With r²SCAN, we obtain for CoI3Ti4 [Amm2, no. 38] (wavelength: 555, thickness: 200) a color coordinate b* of -1, a C* (CIE L*C*h) of 2, a fraction of incident solar radiation absorbed by a flat surface of 67 %, a daylight transmittance at a film thickness of 200 nm of 0.00 %, a spectral bandwidth of optical hyperbolicity of 0.00 eV and a ΔR between polarizations at 555 nm of 4 points.